| formula | theory | unit-cell volume [Å³] | number of atoms in the cell |
|---|---|---|---|
| B2 ruthenium monosilicide | DFT (PBEsol) | 24.65 | 2 |